First-principles data

compound & space group & theory & direct absorption edge (α = 1 μm⁻¹) [eV] & calculated excess of the optical onset over the energy gap [eV] & direct absorption edge (α = 10 μm⁻¹) [eV] & α$_{dir}$(589 nm) [per μm] & ideal solar cell efficiency for a 0.5 μm thick absorber with direct absorption only [%] \\
\hline
SrFe$_3$(P$_2$O$_7$)$_2$ & P2$_1$/c, monoclinic & r2SCAN+U shifted to the HSE06 gap & 4.57 & 0.56 & 6.46 & 0.00 & 0.0 \\
C6H8O4 & P-1 & r2SCAN+rVV10 shifted to the HSE06 gap & 4.64 & 0.00 & 4.93 & 0.00 & 0.0 \\